Computed values

[r2SCAN] monoclinic Ag₂CsI₃ (P2₁, no. 4): total magnetic moment = 0.00 μB/formula unit
[PBE] tetragonal WTm₂O₆ (P4₂/mnm, no. 136) (remark: 4f moments left out): total magnetic moment = 0.00 μB/formula unit